DFT results

PBEsol predicts that NiBr2 in R-3m has a bandwidth W of the frontier d states of 0.83 eV, a dominant hopping parameter t for the frontier d bands of 0.078 eV, an electronic dimensionality from the connectivity of the dominant hopping integrals of 3 and a variation in orbital energy among the frontier d orbitals of 0.00 eV.